Computed values

PBEsol gives platinum incorporated on the lithium sublattice (3-fold site) in Li₂HfWO₆ (R3) (site fraction 1/8) (remark: doubtful: it includes the strain energy of another functional's geometry) a substitutional energy of 6.89 eV. r²SCAN predicts that KNbWO₆ (P2) (remark: without LO-TO splitting) has a highest optical phonon frequency at Γ of 971 1/cm. PBE+D3(BJ) gives a sheet of InGaSe2 (P3m1) (4 layers) an energy of cleavage of 0.31 J m⁻². HSE06 predicts that Al3PS3 (Pc) has a calculated band gap of 2.86 eV. LDA predicts that RbYS2 (R-3m) has a lowest zone-centre optic mode frequency (negative when imaginary) of 83.73 1/cm. PBE predicts that NaYO₂ (C2/c) has a density of 4.29 g/cm^3, a formation energy with respect to competing phases of -111 meV atom⁻¹ and a cohesive energy per atom of 5.68 eV/atom. r²SCAN predicts that RbTaF₆ (P4₂/mcm) has a density of 4.28 g/cm^3 and a cohesive energy per atom of 5.26 eV/atom. Measurements on WO2 (P21/c) find a density of 10.8 g/cm³ and a cohesive energy of 6.63 eV per atom (atomization enthalpy at 298 K, from measured heats, thermochemical cycle). PBE gives rutile WO₂ (P4₂/mnm) (nonmagnetic calculation) a density of 10.63 g/cm^3, a cohesive energy per atom of 6.73 eV/atom and an electronic density of states at the Fermi level N(E_F) of 0.28 per eV per atom.